At the r2SCAN+rVV10, with independent particles level, Nb<sub>4</sub>SiC<sub>3</sub> MAX phase shows a film's extinction coefficient k at 193 nm of 2.29 and a film's refractive index n at 193 nm of 2.24.
According to r2SCAN, with independent particles, Mg<sub>3</sub>Ag<sub>7</sub>Ga<sub>2</sub> (space group I4/mmm) has a film's extinction coefficient k at 193 nm of 1.37 and a film's refractive index n at 193 nm of 0.90.
At the r2SCAN with the gap of HSE06, with independent particles level, ThCN (space group C2/m) shows a film's extinction coefficient k at 193 nm of 1.69 and a film's refractive index n at 193 nm of 2.15.